First-principles data

Task: estimate the r2SCAN meta-GGA result for NiP3Sr2Zn2 in P63/mmc, #194.
Answer: bulk modulus 74.9 GPa

Q: What does r2SCAN+rVV10 give for Ag2AlSnTe4 in I-4, #82?
A: The bulk modulus is 43.6 GPa.

Task: estimate the r2SCAN+rVV10 result for Ca2Sb2Zn in Pnma, #62.
Answer: bulk modulus 33.7 GPa

Q: What does r2SCAN+rVV10 give for PbSe3Tl4 in I4/mcm, #140?
A: The bulk modulus is 38.6 GPa.